DFT results

Within r2SCAN+rVV10, CsHgAs (P63/mmc) is found to have a formation energy of -0.46 eV per atom. Within r2SCAN+U, Ni2InSbO6 (R3) is found to have a formation energy of -1.55 eV per atom. Mn3Pd7O20 (P2/m) was studied in r2SCAN+U, where its formation energy equals -0.90 eV per atom. Within r2SCAN+rVV10, NpTiO5 (P2221) is found to have a formation energy of -2.98 eV per atom. Within r²SCAN, K3Fe2O4 (Fddd) is found to have a formation energy of -1.58 eV per atom. Within r²SCAN, LaNi3P2 (P6/mmm) is found to have a formation energy of -0.72 eV per atom. Within r²SCAN, Li2HCl (R-3m) is found to have a formation energy of -1.17 eV per atom. Zr3Pt2CuAl3 (P-62m) was studied in r²SCAN, where its formation energy equals -0.89 eV per atom. Within PBE, BaWO4 (I-42m) is found to have a formation energy of -2.63 eV per atom. Experiment gives BaWO4 (I41/a) a formation enthalpy of -407 kcal/mol (298 K). Within PET-OMat-S (machine-learned potential), TiGeSi (Fdd2) is found to have a formation energy of -0.46 eV per atom. Within PBE, Zr3Mo3Si2P (P-62m) is found to have a formation energy of -0.77 eV per atom. Within HSE06, PbAu2F8 (I4/m) is found to have a formation energy of -1.46 eV per atom. Within r²SCAN, BaCu2Cd(CN)6 (P1) is found to have a formation energy of 0.08 eV per atom. Ca2Sn5Sb (P4/mmm) was studied in r²SCAN, where its formation energy equals -0.37 eV per atom. Hf4Rh3B3 (Pm-3m) was studied in r²SCAN, where its formation energy equals -0.71 eV per atom. KNa2AuO2 (Pnnm) was studied in r2SCAN+rVV10, where its formation energy equals -1.22 eV per atom. Within r2SCAN+rVV10, In2S3 (I41/amd) is found to have a formation energy of -0.77 eV per atom. As measured, it has a formation enthalpy of -355.6 kJ/mol (298 K). Within r²SCAN, BeB6As3 (R-3) is found to have a formation energy of -0.04 eV per atom. Within r2SCAN+rVV10, Ag2Hg2Cd (P-3m1) is found to have a formation energy of 0.01 eV per atom. Zr4CN3 (P4/mmm) was studied in PBEsol, where its formation energy equals -1.71 eV per atom. Within r²SCAN, ZnF2 (Pbcn) is found to have a formation energy of -2.59 eV per atom. In the lab, ZnF2 (TiO2 type) shows a formation enthalpy of -764 kJ/mol. Within r2SCANh, SrTi(BO3)2 (R-3) is found to have a formation energy of -3.07 eV per atom. zincblende SiC was studied in r²SCAN (remark: doubtful: it includes the strain energy of another functional's geometry), where its formation energy equals -0.36 eV per atom. As measured, SiC (F-43m) has a formation enthalpy of -65.3 kJ/mol (cubic, beta, 298.15 K). Within r²SCAN, Mg7Zn6 (P6/mmm) is found to have a formation energy of -0.06 eV per atom.